FrTaBr6 in C2/c
functional: r2SCAN+rVV10
electron density of states mass: 3.4 m_e
effective density of conduction states at 300 K: 1.6e+20 per cm³
distance to the next conduction band: 0.00 eV
hole mass: 4.8 m_e
hole density of states mass: 10 m_e
effective density of valence states at 300 K: 8e+20 per cm³

K2AgF5 in C2/c
functional: r²SCAN
electron density of states mass: 6.9 m_e
effective density of conduction states at 300 K: 4.6e+20 per cm³
distance to the next conduction band of its spin: 0.00 eV
hole mass: 33 m_e
hole density of states mass: 14 m_e
effective density of valence states at 300 K: 1.4e+21 per cm³

Cs2HgSiTe4 in I-42m
functional: r2SCAN+rVV10
electron density of states mass: 0.39 m_e
effective density of conduction states at 300 K: 6.2e+18 per cm³
distance to the next conduction band: 1.70 eV
hole mass: 0.91 m_e
hole density of states mass: 1.5 m_e
effective density of valence states at 300 K: 4.6e+19 per cm³

CuPH2Se4 in P1
functional: r²SCAN
electron density of states mass: 2.2 m_e
effective density of conduction states at 300 K: 8.2e+19 per cm³
distance to the next conduction band: 1.10 eV
hole mass: 1.5 m_e
hole density of states mass: 1.9 m_e
effective density of valence states at 300 K: 6.7e+19 per cm³

Rb2Li14Pb3O14 in Immm
functional: r²SCAN
electron density of states mass: 0.59 m_e
effective density of conduction states at 300 K: 1.1e+19 per cm³
distance to the next conduction band: 1.02 eV
hole mass: 4.1 m_e
hole density of states mass: 6.3 m_e
effective density of valence states at 300 K: 3.9e+20 per cm³

Na5YMo4O16 in I41/a
functional: r²SCAN
electron density of states mass: 4.4 m_e
effective density of conduction states at 300 K: 2.3e+20 per cm³
distance to the next conduction band: 0.02 eV
hole mass: 12 m_e
hole density of states mass: 13 m_e
effective density of valence states at 300 K: 1.1e+21 per cm³

Ag2CuPSe4 in I-4
functional: r²SCAN
electron density of states mass: 0.11 m_e
effective density of conduction states at 300 K: 8.8e+17 per cm³
distance to the next conduction band: 1.24 eV
hole mass: 0.85 m_e
hole density of states mass: 4.0 m_e
effective density of valence states at 300 K: 2e+20 per cm³

RbKGeSe3 in P-1
functional: r2SCAN+rVV10
electron density of states mass: 1.3 m_e
effective density of conduction states at 300 K: 3.9e+19 per cm³
distance to the next conduction band: 0.67 eV
hole mass: 2.6 m_e
hole density of states mass: 6.0 m_e
effective density of valence states at 300 K: 3.7e+20 per cm³

Li2Y2NpS6 in C2/m
functional: r²SCAN
electron density of states mass: 7.3 m_e
effective density of conduction states at 300 K: 4.9e+20 per cm³
distance to the next conduction band of its spin: 0.00 eV
hole mass: 13 m_e
hole density of states mass: 13 m_e
effective density of valence states at 300 K: 1.1e+21 per cm³

SrPtPoO6 in P312
functional: r²SCAN
electron density of states mass: 1.2 m_e
effective density of conduction states at 300 K: 3.1e+19 per cm³
distance to the next conduction band: 1.99 eV
hole mass: 2.8 m_e
hole density of states mass: 6.5 m_e
effective density of valence states at 300 K: 4.1e+20 per cm³

ZnAlF5 in C2/c
functional: r²SCAN
electron density of states mass: 0.57 m_e
effective density of conduction states at 300 K: 1.1e+19 per cm³
distance to the next conduction band: 2.72 eV
hole mass: 13 m_e
hole density of states mass: 18 m_e
effective density of valence states at 300 K: 1.9e+21 per cm³

AgCuVO4 in I-4
functional: r²SCAN
electron density of states mass: 1.9 m_e
effective density of conduction states at 300 K: 6.5e+19 per cm³
distance to the next conduction band of its spin: 1.71 eV
hole mass: 3.5 m_e
hole density of states mass: 7.0 m_e
effective density of valence states at 300 K: 4.6e+20 per cm³

Na3Eu(PO4)2 in C2/m
functional: r²SCAN
electron density of states mass: 17 m_e
effective density of conduction states at 300 K: 1.7e+21 per cm³
distance to the next conduction band of its spin: 3.87 eV
hole mass: 6.8 m_e
hole density of states mass: 8.5 m_e
effective density of valence states at 300 K: 6.3e+20 per cm³

MgSnF6 in P312
functional: r²SCAN
electron density of states mass: 0.63 m_e
effective density of conduction states at 300 K: 1.3e+19 per cm³
hole mass: 9.6 m_e
hole density of states mass: 18 m_e
effective density of valence states at 300 K: 2e+21 per cm³
distance to the next valence band: 0.00 eV

MoO3 in R3c
functional: r²SCAN
electron density of states mass: 7.3 m_e
effective density of conduction states at 300 K: 4.9e+20 per cm³
distance to the next conduction band: 0.07 eV
hole mass: 3.2 m_e
hole density of states mass: 7.8 m_e
effective density of valence states at 300 K: 5.5e+20 per cm³

quadruple perovskite CaCu3Mn4O12 in Im-3
functional: HSE06
electron density of states mass: 1.0 m_e
effective density of conduction states at 300 K: 2.6e+19 per cm³
hole mass: 1.2 m_e
hole density of states mass: 1.4 m_e
effective density of valence states at 300 K: 4.2e+19 per cm³

HgZnCoF6 in P-31c
functional: r2SCAN+U
electron density of states mass: 0.48 m_e
effective density of conduction states at 300 K: 8.4e+18 per cm³
distance to the next conduction band of its spin: 1.33 eV
hole mass: 20 m_e
hole density of states mass: 12 m_e
effective density of valence states at 300 K: 1e+21 per cm³

AgTaS3 in Pnma
functional: r²SCAN
electron density of states mass: 5.4 m_e
effective density of conduction states at 300 K: 3.1e+20 per cm³
distance to the next conduction band: 0.00 eV
hole mass: 1.3 m_e
hole density of states mass: 3.3 m_e
effective density of valence states at 300 K: 1.5e+20 per cm³

CsRb2CuO2 in I4/mmm
functional: r2SCAN+rVV10
electron density of states mass: 0.50 m_e
effective density of conduction states at 300 K: 8.9e+18 per cm³
distance to the next conduction band: 1.25 eV
hole mass: 5.2 m_e
hole density of states mass: 8.2 m_e
effective density of valence states at 300 K: 5.9e+20 per cm³

C14H12BrF3O2 in P2_1
functional: r2SCAN+rVV10
electron density of states mass: 6.2 m_e
effective density of conduction states at 300 K: 3.9e+20 per cm³
distance to the next conduction band: 0.03 eV
hole mass: 36 m_e
hole density of states mass: 20 m_e
effective density of valence states at 300 K: 2.3e+21 per cm³

Rb2PaPu2Se6 in C2/m
functional: r2SCAN+rVV10
electron density of states mass: 12 m_e
effective density of conduction states at 300 K: 1e+21 per cm³
distance to the next conduction band of its spin: 0.00 eV
hole density of states mass: 13 m_e
effective density of valence states at 300 K: 1.1e+21 per cm³
distance to the next valence band of its spin: 0.66 eV

NaLaEuF6 in P3
functional: r²SCAN
electron density of states mass: 32 m_e
effective density of conduction states at 300 K: 4.6e+21 per cm³
distance to the next conduction band of its spin: 0.10 eV
distance to the conduction bottom of the other spin: 0.01 eV
distance to the next valence band of its spin: 0.00 eV

Sr3ScSb3 in P2_1/c
functional: r2SCAN+rVV10
electron density of states mass: 6.1 m_e
effective density of conduction states at 300 K: 3.8e+20 per cm³
distance to the next conduction band: 0.00 eV
hole mass: 1.3 m_e
hole density of states mass: 2.2 m_e
effective density of valence states at 300 K: 8.2e+19 per cm³

monoclinic CaC2-III
functional: r²SCAN
electron density of states mass: 0.99 m_e
effective density of conduction states at 300 K: 2.5e+19 per cm³
distance to the next conduction band: 2.09 eV
hole mass: 3.9 m_e
hole density of states mass: 7.4 m_e
effective density of valence states at 300 K: 5e+20 per cm³

C24H24O2S6 in P-1
functional: r2SCAN+rVV10
electron density of states mass: 4.8 m_e
effective density of conduction states at 300 K: 2.6e+20 per cm³
distance to the next conduction band: 1.51 eV
hole mass: 1.3 m_e
hole density of states mass: 3.3 m_e
effective density of valence states at 300 K: 1.5e+20 per cm³

CrTiVSe4 in Cm
functional: r²SCAN
electron density of states mass: 3.5 m_e
effective density of conduction states at 300 K: 1.6e+20 per cm³
distance to the next conduction band of its spin: 0.11 eV
hole mass: 3.7 m_e
hole density of states mass: 8.3 m_e
effective density of valence states at 300 K: 6e+20 per cm³

CsPOS2 in Immm
functional: r2SCAN+rVV10
electron density of states mass: 1.4 m_e
effective density of conduction states at 300 K: 4.1e+19 per cm³
distance to the next conduction band: 0.29 eV
hole mass: 1.4 m_e
hole density of states mass: 2.9 m_e
effective density of valence states at 300 K: 1.3e+20 per cm³

FrClF4 in Immm
functional: r²SCAN
electron density of states mass: 8.8 m_e
effective density of conduction states at 300 K: 6.6e+20 per cm³
distance to the next conduction band: 0.02 eV
hole mass: 10 m_e
hole density of states mass: 6.9 m_e
effective density of valence states at 300 K: 4.6e+20 per cm³

Zn3(OH)2F4 in Pnnm
functional: r²SCAN
electron density of states mass: 0.43 m_e
effective density of conduction states at 300 K: 7e+18 per cm³
distance to the next conduction band: 2.34 eV
hole mass: 5.1 m_e
hole density of states mass: 12 m_e
effective density of valence states at 300 K: 1.1e+21 per cm³

Rb3(CO3)F in R-3c
functional: r²SCAN
electron density of states mass: 0.52 m_e
effective density of conduction states at 300 K: 9.5e+18 per cm³
distance to the next conduction band: 1.53 eV
hole mass: 11 m_e
hole density of states mass: 8.1 m_e
effective density of valence states at 300 K: 5.8e+20 per cm³

CuPS4 in C2/c
functional: r2SCAN+rVV10
electron density of states mass: 4.1 m_e
effective density of conduction states at 300 K: 2.1e+20 per cm³
distance to the next conduction band: 0.00 eV
hole mass: 2.8 m_e
hole density of states mass: 4.4 m_e
effective density of valence states at 300 K: 2.3e+20 per cm³

K2AgCuF6 in Fm-3m
functional: r²SCAN
electron density of states mass: 4.0 m_e
effective density of conduction states at 300 K: 2e+20 per cm³
distance to the next conduction band of its spin: 0.50 eV
hole mass: 0.87 m_e
hole density of states mass: 5.8 m_e
effective density of valence states at 300 K: 3.5e+20 per cm³